Simulation summary

| Compound | Space group | System | Functional | Volumetric change [%] |
|---|---|---|---|---|
| rubidium azide | P4/mmm | at 4 GPa | r2SCAN | -12.83 |